DFT results

With HSE06+D3, we obtain for Er2TeS2 (space group #71) a unit cell volume (Z = 2) of 278.3 Å³. With r²SCAN, we obtain for ReLa2O5 (space group #87) a unit cell volume (Z = 4) of 482.6 Å³. Calculations on In2TiCl6 (space group C2/m) with rVV10 yield a unit cell volume (18 atoms) of 483.1 Å³. With GGA-PBEsol, we obtain for Si2GeSn (space group #156) a unit cell volume (4 atoms) of 95.54 Å³ and a volume per atom of 23.89 Å³. With r²SCAN, we obtain for V4O3 (space group P4/nmm) a unit cell volume (14 atoms) of 144.1 Å³. With GGA-PBEsol, we obtain for Ga2Y2Se (space group #166) a unit cell volume (hexagonal axes) of 322.8 Å³ and a number of atoms in the cell of 15. Calculations on NiZrBr6 (space group P-31m) with r2SCAN+U+rVV10 yield a unit cell volume of 235.0 Å³ and a number of formula units Z of 1. With PBE+D3(BJ), we obtain for BiSbSeTe2 (space group R3m) a unit cell volume (hexagonal axes) of 460.3 Å³, a number of atoms in the cell of 15 and a volume per atom of 30.69 Å³.